Y2S2Se (Immm) / GGA-PBEsol / density: 3.993 g/cm³ / average nearest-neighbor distance ⟨d_NN⟩: 2.726 Å / length of lattice vector a: 3.985 Å / b-axis length: 5.333 Å / c: 12.56 Å / mean distance between the yttrium site and the 6 closest atoms: 2.745 Å
PbFe12O19 (P6_3/mmc) / HSE06 hybrid DFT / length of lattice vector a: 5.884 Å / c: 23.048 Å; vs experiment: a = 5.88, c = 23.02 Å (β, hexagonal)
In4P2AsSb (P3m1) / PET-OMat-S (machine-learned potential) / elastic stiffness c44: 17.29 GPa / VRH Poisson's ratio: 0.306 / calculated Vickers hardness (empirical relation): 3.170 GPa / longitudinal sound velocity v_l (polycrystalline): 3.870 km/s / polycrystalline transverse sound velocity: 2.044 km/s / Θ_D (elastic): 219.8 K
GaAl2N3 (Cc), at 300 K / r2SCAN meta-GGA / third- to second-order force ratio F_3/F_2 in percent at classical thermal displacements: 13 / percent 4-phonon contribution to τ⁻¹ of heat-carrying phonons: 1
YSc5In2 (Pbam) / r2SCAN meta-GGA / per-atom electron population of the occupied Y(4d) states: 2.3 / mean energy of the filled yttrium 4d states measured from the Fermi level: -1.36 eV / per-atom electron population of the occupied Sc(3d) states: 1.8 / mean energy of the filled scandium 3d states measured from the Fermi level: -1.02 eV / per-atom electron population of the occupied In(5s) states: 1.2 / mean energy of the filled indium 5s states measured from the Fermi level: -5.85 eV
C7H5NO5Sr (P-1), electron transport / r2SCAN + spin-orbit coupling (remark: The electrons are so heavy that they may hop rather than move in bands, which the calculation assumes) / S (600 K, doping 1e+18 cm⁻³): -767 uV/K / S (600 K, doping 1e+19 cm⁻³): -569 uV/K / S (600 K, doping 1e+20 cm⁻³): -370 uV/K / S (600 K, doping 1e+21 cm⁻³): -168 uV/K
NiGa2O4 (P4_122), at 300 K / r2SCAN+U / frequency at which the normalised accumulated lattice thermal conductivity reaches 50%: 68 cm⁻¹ / frequency at which the normalised accumulated lattice thermal conductivity reaches 90%: 140 cm⁻¹
NiSn2F6 (P-3) / r2SCAN+U+rVV10 shifted to the HSE06 gap / refractive index at 589 nm (E ⊥ c): 1.89 / index of refraction along c at a wavelength of 589 nm: 1.81
kagome-staircase Ni3V2O8 / r2SCAN+U / vibrational free energy at 50 K: 73 meV/atom / vibrational free energy at 100 K: 72 meV/atom / vibrational free energy at 200 K: 65 meV/atom / vibrational free energy at 298 K: 51 meV/atom / vibrational free energy at 600 K: -27 meV/atom / vibrational free energy at 1000 K: -185 meV/atom
NaRa3PdO6 (R-3c) / r2SCAN meta-GGA / plasma frequency: 0.86 eV / rms electron group velocity at E_F: 0.94 ×10⁵ m/s / ρλ: 67.9 ×10⁻¹⁶ Ω m² / minimum unscreened plasma frequency: 0.83 eV / largest principal value of ω_p: 0.88 eV / resistivity scaling figure of merit ρλ for the best axis: 62.9 ×10⁻¹⁶ Ω m²
BaTa2Se6 (P-31m) / TPSS (remark: doubtful) / harmonic mean of the directional hole effective masses: 0.340 mₑ
Ge2TiSnO6 (Fm-3m) / SevenNet-0 (machine-learned potential) / min. optical phonon freq. at Γ (imag. as negative): -285.0 cm⁻¹
La6As3Te2Se (C2/m) / r2SCAN+rVV10 / Fermi-level density of states: 0.42 per eV per atom
MgFe4Rh5 (P4/mmm) / MACE-MPA-0 (machine-learned potential) / elastic stiffness c44: 98.33 GPa / VRH Poisson's ratio: 0.333 / longitudinal sound velocity v_l (polycrystalline): 5.387 km/s / polycrystalline transverse sound velocity: 2.697 km/s / Θ_D (elastic): 373.3 K
SrAl2SiO3N2 (P2_12_12_1), at 300 K / r2SCAN meta-GGA / median mean free path of heat-carrying phonons: 7.0 nm / median speed of heat-carrying phonons: 2.7 km/s / median τ_ph (heat carriers): 3.4 ps
CaSnV2O8 (C2/m) / r2SCAN shifted to the HSE06 gap / direct absorption edge (α = 1 μm⁻¹): 5.07 eV / computed E_onset − E_g: 0.41 eV / direct absorption edge (α = 10 μm⁻¹): 5.19 eV / direct contribution to the absorption coefficient at 589 nm: 0.00 per μm / photovoltaic efficiency limit of a 0.5 μm film from direct optical transitions: 0.0 %
Cs2GeTe4 (Pnma) / r2SCAN+rVV10 / per-atom electron population of the occupied Cs(5p) states: 6.0 / cesium 5p band centre (filled states only, valence band top at zero): -8.38 eV / per-atom electron population of the occupied Ge(4s) states: 1.4 / germanium 4s band centre (filled states only, valence band top at zero): -8.82 eV / per-atom electron population of the occupied Ge(4p) states: 2.5 / per-atom electron population of the occupied Te(5s) states: 1.8
La2GeTiO6 (R-3) / GGA-PBEsol / min. optical phonon freq. at Γ (imag. as negative): -127.5 cm⁻¹
ZrSe2 (P6_3/mmc) / r2SCAN+rVV10 / E_f: -1.48 eV/atom
black P (Cmce) / HSE06 + spin-orbit coupling / c-axis Seebeck coefficient α_c (undoped, T = 300 K): 57 uV/K / c-axis Seebeck coefficient α_c (undoped, T = 600 K): 37 uV/K / c-axis Seebeck coefficient α_c (undoped, T = 900 K): 14 uV/K
clinopyroxene CaCoGe2O6 / HSE06 hybrid DFT / E_f: -2.03 eV/atom
rock-salt InP / r2SCAN meta-GGA / average second-order on-site IFC of In atoms: 72 N/m / average second-order on-site IFC of P atoms: 72 N/m
NbCrMnGaC2 (P-6m2) / r2SCAN meta-GGA / modulus of rigidity (G): 110 GPa / elastic modulus (E): 267 GPa
Ge–Sb–Te glass (10 at.% Ge, 17 at.% Sb and 73 at.% Te) / r2SCAN with HSE06's shift (remark: a learned potential made the glass) / index of refraction (n) for 1550 nm light: 4.987